compound & symmetry & method & result \\
\hline
SrMgPaN$_{3}$ (strontium magnesium protactinium nitride) & P2$_{1}$/m, monoclinic & DFT (r2SCAN) & mean Bader charge (Sr) 1.48 e; mean Bader charge (Mg) 1.67 e; mean Bader charge (Pa) 2.49 e; mean Bader charge (N) -1.88 e \\
Zr-Ga-Al compound Zr$_{2}$Ga$_{3}$Al$_{3}$ & Pmmm, orthorhombic & DFT (r2SCAN) & mean Bader charge (Zr) 1.06 e; mean Bader charge (Ga) -0.85 e; mean Bader charge (Al) 0.15 e \\
Fe$_{5}$B$_{2}$P & I4/mcm, tetragonal & DFT (r2SCAN) & mean Bader charge (Fe) 0.47 e; mean Bader charge (B) -0.68 e; mean Bader charge (P) -0.99 e \\
Sr$_{2}$Zn$_{3}$InGe$_{4}$ (strontium zinc indium germanide) & P$\bar{4}$m2, tetragonal & DFT (r2SCAN) & mean Bader charge (Sr) 1.41 e; mean Bader charge (Zn) 0.06 e; mean Bader charge (In) 0.25 e; mean Bader charge (Ge) -0.81 e \\
C$_{10}$H$_{9}$Cl$_{2}$N$_{3}$Zn & P$\bar{1}$, triclinic & r2SCAN+rVV10 & mean Bader charge (Zn) 1.19 e; mean Bader charge (C) 0.30 e; mean Bader charge (N) -1.36 e; mean Bader charge (H) 0.14 e; mean Bader charge (Cl) -0.68 e \\
La2NiPt3As4 & P-4m2 & DFT (r2SCAN) & mean Bader charge (La) 1.66 e; mean Bader charge (Ni) -0.05 e; mean Bader charge (Pt) -0.83 e; mean Bader charge (As) -0.20 e \\
Tl$_{2}$SrCr$_{2}$O$_{8}$ (thallium strontium chromium oxide) & R$\bar{3}$m, rhombohedral & DFT (r2SCAN) & mean Bader charge (Tl) 0.87 e; mean Bader charge (Sr) 1.71 e; mean Bader charge (Cr) 2.17 e; mean Bader charge (O) -0.97 e \\
SrIr3Al2 & P6/mmm & DFT (r2SCAN) & mean Bader charge (Sr) 1.40 e; mean Bader charge (Ir) -1.83 e; mean Bader charge (Al) 2.05 e \\
La-Pt-Zn compound LaPt$_{2}$Zn$_{3}$ & P6/mmm, hexagonal & DFT (r2SCAN) & mean Bader charge (La) 1.51 e; mean Bader charge (Pt) -1.08 e; mean Bader charge (Zn) 0.22 e \\
Ba-Au-Bi compound BaAu$_{3}$Bi & C2/m, monoclinic & r2SCAN+rVV10 & mean Bader charge (Ba) 1.38 e; mean Bader charge (Au) -0.51 e; mean Bader charge (Bi) 0.15 e \\
Ca$_{2}$Mn$_{2}$Si$_{2}$C & C2/m, monoclinic & DFT (r2SCAN) & mean Bader charge (Ca) 1.39 e; mean Bader charge (Mn) 0.42 e; mean Bader charge (Si) -1.07 e; mean Bader charge (C) -1.47 e \\
Al$_{2}$AsP & P$\bar{4}$m2, tetragonal & DFT (r2SCAN) & mean Bader charge (Al) 2.14 e; mean Bader charge (As) -2.09 e; mean Bader charge (P) -2.18 e \\
half-Heusler TaCoSn & - & DFT (r2SCAN) & mean Bader charge (Ta) 1.19 e; mean Bader charge (Co) -1.11 e; mean Bader charge (Sn) -0.08 e \\
Th$_{4}$P$_{3}$N$_{2}$ & C2/m, monoclinic & DFT (r2SCAN) & mean Bader charge (Th) 2.16 e; mean Bader charge (P) -1.73 e; mean Bader charge (N) -1.73 e \\
Ir-Zn-Ga compound Ir$_{3}$Zn$_{2}$Ga & Cmmm, orthorhombic & DFT (r2SCAN) & mean Bader charge (Ir) -0.72 e; mean Bader charge (Zn) 0.63 e; mean Bader charge (Ga) 0.89 e \\
Bi2Se3 & P-3m1 & r2SCAN+rVV10 & mean Bader charge (Bi) 1.11 e; mean Bader charge (Se) -0.74 e \\